Mn3NiAl4 (P4/mmm, No. 123) by r²SCAN => mean Mn Bader volume 15.7 Å3, mean Ni Bader volume 18.3 Å3, mean Al Bader volume 10.2 Å3
Rb2TiSi3O9 (P63/m, No. 176), (10-12) surface, outermost layer O (out of SiO), subsurface O (out of RbO), O, Rb (out of RbO), O, Si, Si (out of SiO) and Rb by r²SCAN => offset of occupied surface levels above the VB edge 1.80 eV, depth of empty surface states below the conduction band minimum 0.38 eV, direction-averaged surface stress (tensile positive) 0.4 N/m
Sr2LaAl2O7 (I4/mmm, No. 139), neutral O vacancy by r²SCAN => change in net magnetic moment per vacancy -2.16 μ_B
Mo2CoRh5 (Amm2) by r²SCAN => elastic tensor component C44 129 GPa, elastic tensor component C55 115 GPa, elastic tensor component C66 117 GPa
Fe3Ni7Pd2 (C2/m, No. 12) by r²SCAN => volume 11.7 Å3/atom
CdIn2GeAs4 (I-42m, No. 121) by r²SCAN => theoretical density 5.52 g cm⁻³, formation energy ΔE_cp relative to the most competing phases 6 meV/atom, cohesive energy 2.92 eV per atom
Ca6SnO8 (Fm-3m, No. 225), H interstitial defect by r2SCAN with HSE06 band edges => E(+1/−1) - E_VBM 3.94 eV, E_CBM - E(+1/−1) 0.97 eV
InHf5S8 (C2/m, No. 12) by r²SCAN => mean In Bader volume 31.5 Å3, mean Hf Bader volume 12.8 Å3, mean S Bader volume 25.5 Å3